Computed values

InAl2N3 (space group Cm) was studied in SCAN, where its cell volume V (Z = 4) equals 286.7 Å³.

Within PET-MAD-S 1.6 (machine-learned potential), WC-type ZrS (space group P-6m2) is found to have a unit-cell volume (2 atoms) of 36.22 Å³ and a volume per atom of 18.11 Å³.